DFT results

* rock salt TiC [Fm-3m]: DFT-r2SCAN mass density 4.91 g/cc, E_hull (compound itself excluded from the hull) -48 meV atom⁻¹, cohesive energy 7.13 eV/atom, DOS at EF 0.12 per eV per atom; vs lab value: density = 4.93 g/cm³ (face-centred cubic, 298 K), cohesive energy = 7.1 eV per atom (B1)
* L21 Fe2TiSb: DFT-r2SCAN mass density 8.38 g/cc, E_hull (compound itself excluded from the hull) 137 meV atom⁻¹, cohesive energy 4.29 eV/atom, DOS at EF 0.29 per eV per atom
* TiH2 [P42/mnm]: DFT-r2SCAN mass density 3.382 g/cc, mean NN distance 1.815 Å, a-axis length 4.020 Å, length of lattice vector c 3.031 Å, shortest distance between titanium and a neighbouring atom 1.815 Å; vs lab value: TiH2 (phase not stated): density = 3800 kg/m³ (powder, approximate value)
* cubic Sc3SnB [Pm-3m]: DFT-PBEsol mass density 4.50 g/cc, DOS at EF 0.29 per eV per atom
* tetragonal LaNi2B2 [I4/mmm]: DFT-PBE mass density 6.81 g/cc, cohesive energy 5.61 eV/atom, DOS at EF 0.73 per eV per atom
* monoclinic FeNbO4 [C2/m]: r²SCAN+U mass density 5.28 g/cc
* trigonal LaCrTeO6 [P-31c]: DFT-r2SCAN mass density 5.71 g/cc, E_hull (compound itself excluded from the hull) -32 meV atom⁻¹, cohesive energy 5.32 eV/atom
* trigonal NiSn2 [P-3m1]: DFT-PBEsol mass density 8.267 g/cc, mean NN distance 2.575 Å, a-axis length 3.432 Å, length of lattice vector c 5.832 Å, avg. NN distance at the Sn site (3 neighbors) 2.575 Å
* rhombohedral YNiO3 [R-3]: r²SCAN+U+rVV10 mass density 6.24 g/cc, E_hull (compound itself excluded from the hull) 42 meV atom⁻¹
* rhombohedral Ba3Pb4Te7 [R3]: r²SCAN+rVV10 mass density 6.65 g/cc, E_hull (compound itself excluded from the hull) 30 meV atom⁻¹, cohesive energy 3.77 eV/atom
* trigonal Ca3Co2Al4Si7 [P-3m1]: DFT-r2SCAN mass density 3.06 g/cc, cohesive energy 4.31 eV/atom, DOS at EF 0.258 per eV per atom
* hexagonal SbF5 [P63/mmc]: r²SCAN+rVV10 mass density 3.83 g/cc, cohesive energy 3.54 eV/atom
* tetragonal CaAlN [P4/nmm]: DFT-r2SCAN mass density 2.81 g/cc, E_hull (compound itself excluded from the hull) 164 meV atom⁻¹, cohesive energy 4.43 eV/atom, DOS at EF 0.13 per eV per atom
* Ca(HSO4)2·H2O [C2/c]: r²SCAN+rVV10 mass density 2.21 g/cc, cohesive energy 4.34 eV/atom
* hexagonal Ta5Si3B [P63/mcm]: DFT-PBE mass density 12.50 g/cc, E_hull (compound itself excluded from the hull) 9 meV atom⁻¹, cohesive energy 7.37 eV/atom, DOS at EF 0.43 per eV per atom
* tetragonal Ba2AuSbO3 [I4mm]: r²SCAN+rVV10 mass density 6.76 g/cc, E_hull (compound itself excluded from the hull) 256 meV atom⁻¹, cohesive energy 4.67 eV/atom